formula; space group; case; theory; remark; total magnetic moment per atom [μ_B/atom]
Ga3CrV12; Pmmm; -; r²SCAN; -; 0.2
TiBa2LiO6; Fm-3m; on the lattice of LiBa2RuO6; vdW-DF-C09; doubtful: a missing or small moment may come from starting with too little spin, or none; 0.0
V2TaHfO6; R3; -; HSE; -; 0.1
AuK2As; Cmcm; -; r²SCAN; -; 0.0